Simulation summary

GaHf₂Ta₅ in P4/mmm, tetragonal | DFT (r2SCAN) | net magnetic moment: 0.00 μB per formula unit
Co₂Se₄Zn in Fd3̄m, cubic | r2SCAN+rVV10 | net magnetic moment: 0.00 μB per formula unit
BiK₃O in Cm, monoclinic | r2SCAN+rVV10 | net magnetic moment: 0.00 μB per formula unit
Br₃Cl₃W₂ in P6̄2m, hexagonal | HSE06+D3 | net magnetic moment: 0.00 μB per formula unit
C₂Ti₃ in R3̄m, rhombohedral | DFT (r2SCAN) | net magnetic moment: 0.00 μB per formula unit
PtSc₂Si in Fm3̄m, cubic | DFT (r2SCAN) | net magnetic moment: 0.00 μB per formula unit
austinite AsCaHO₅Zn | r2SCAN+rVV10 | net magnetic moment: 0.00 μB per formula unit
Ag₂CoF₆Pd in P1̄, triclinic | DFT (PBEsol) (remark: other calculations of this phase find no net moment) | net magnetic moment: 3.0 μB per formula unit